Computed values

calcite-type FeBO3 | HSE06 with independent particles | Abbe value based on the HSE06 electronic structure: 17.8 | electronic contribution to the relative permittivity from HSE06 bands at the independent-particle level: 3.95 | HSE06 absorption coefficient at 193 nm: 36.91 per μm
MgCrO4 (Cmcm) | HSE06 with independent particles | Abbe value based on the HSE06 electronic structure: 17.4 | electronic contribution to the relative permittivity from HSE06 bands at the independent-particle level: 4.19 | HSE06 absorption coefficient at 193 nm: 52.06 per μm